BeCdZn2Se4 [Cm] / r²SCAN / average nearest-neighbor distance at the 4-coordinate Se site: 2.457 angstrom